## Sc-Ti-Ni compound Sc3TiNi8 (R3m)
r2SCAN results
bulk modulus: 166 GPa